Calculated properties

L10 AgAu [P4/mmm]
functional: r2SCAN
bulk modulus: 128 GPa